First-principles data

| compound | symmetry | case | theory | result |
|---|---|---|---|---|
| K3InSe3 | #12 | - | r2SCAN+rVV10 | electron density of states mass 0.31 m_e; effective density of conduction states at 300 K 4.3e+18 per cm³; distance to the next conduction band 1.04 eV; hole mass 3.0 m_e; hole density of states mass 2.6 m_e; effective density of valence states at 300 K 1.1e+20 per cm³ |
| CuHgCdInTe4 | #82 | temperature: 600, bands: hse06, carriers: holes, doping: 19 | AMSET without the carriers' screening of phonons (r2SCAN's bands fitted to HSE06's, with spin-orbit coupling) | mobility of holes at 600 K by AMSET 39 cm²/(V s); mobility of holes at 600 K by AMSET along the second-best axis 37 cm²/(V s); share of polar phonons in the pure crystal's scattering of holes at 600 K 94 %; rate at which polar phonons scatter holes in the pure crystal at 600 K 83.7 per ps; mobility with 10¹⁹ holes per cm³ at 600 K by AMSET 34 cm²/(V s); conductivity with 10¹⁹ holes per cm³ at 600 K by AMSET 55 S/cm |
| AgAuZn4 | #216 | - | r2SCAN meta-GGA | nearest neighbours (Zn–Zn) 2.51 Å; nearest neighbours (Ag–Zn) 2.94 Å; nearest neighbours (Au–Zn) 2.94 Å |
| KNbO3 | #38 | - | r2SCAN meta-GGA | longest distance from O to its first shell of neighbours 1.994 Å |
| BaCa2Ti2O7 | #139 | - | r2SCAN meta-GGA | total infrared intensity 20129 km/mol; highest polar longitudinal frequency 773 cm-1 |
| Zn2GaAl2 | #139 | - | DFT (PBEsol) | lowest optical phonon at the zone centre (negative if imaginary) 49.50 cm⁻¹ |
| α-Dy2S3 | - | at T = 300 K | r2SCAN meta-GGA | lattice thermal conductivity within one 100 nm grain (a) 1.5 W/(m K); lattice thermal conductivity within one 100 nm grain (b) 3.0 W/(m K); lattice thermal conductivity within one 100 nm grain (c) 1.3 W/(m K) |
| KBa2I5 | #14 | - | an estimate of Ce³⁺'s light (r2SCAN+U ΔSCF and a learned potential's force constants) | estimated Stokes shift of Ce³⁺ 0.10 eV; estimated width of each of Ce³⁺'s two emission bands at 300 K 119 meV |
| Sr2Ni(SeO3)2Cl2 | P21/c | - | r2SCAN+U | elastic constant (C46) 0.2 GPa |
| Pt12In3Ge | P4/mmm | - | r2SCAN meta-GGA | volume 15.9 Å³ per atom |
| W3CoB3 | #63 | - | r2SCAN meta-GGA | reflectance (450 nm) 53 %; reflectance (550 nm) 57 %; reflectance (633 nm) 58 %; reflectance (650 nm) 58 % |
| Mg2In2Se5 | #164 | - | r2SCAN+rVV10 | energy above hull 11 meV/atom; cohesive energy 3.52 eV/atom; density 4.86 g/cm³ |